Simulation summary

crystal	space group	system	theory	remark	result
HgAgSe	C2/m	-	r²SCAN+rVV10	-	computed direct band gap with SOC 1.21 eV
SnPbTl2Cl6	P2_1/c	-	r²SCAN+rVV10	-	5s-projected electron count per Sn site in the occupied bands 1.9; mean energy of the filled tin 5s states measured from the valence band edge -5.01 eV; 5p-projected electron count per Sn site in the occupied bands 1.3; 3p-projected electron count per Cl site in the occupied bands 5.4; mean energy of the filled chlorine 3p states measured from the valence band edge -3.09 eV
Sn2Hf3S2Se8	P-3m1	Pb at the Sn position (Pb_Sn), sublattice concentration 1/6	r2SCAN	doubtful: it includes the strain energy of another functional's geometry	ΔE_sub 1.13 eV
Ti3Bi4O12	Pc	Bi-on-Ti antisite (Bi_Ti), Wyckoff position 2a (0.83, 0.25, 0.49)	r²SCAN with HSE06 band edges	-	E_ZPL (electron capture, initial charge +1) 1.95 eV; mean phonon energy Eph for capture of an electron by the +1 charge state 70 meV
Mo3Fe2AgO12(001) surface	P-1	outermost layer 2 O, subsurface O and FeO	r²SCAN+U	-	m_loc of the uppermost Fe sites 3.89 μB
Nb4CuS8	P6_3/mmc	-	r2SCAN	-	mean Bader charge on copper atoms 0.69 e; mean Bader charge on niobium atoms 1.66 e; mean Bader charge on sulfur atoms -0.91 e
Pd3Cr	I4/mmm	-	r²SCAN with spin–orbit coupling	-	magnetocrystalline anisotropy coefficient -1.26 MJ/m³; magnetic anisotropy energy (MAE) -0.46 meV per magnetic atom
Zn3RaFr2F12	R-3m	-	HSE06	-	computed Eg (one spin channel) 7.82 eV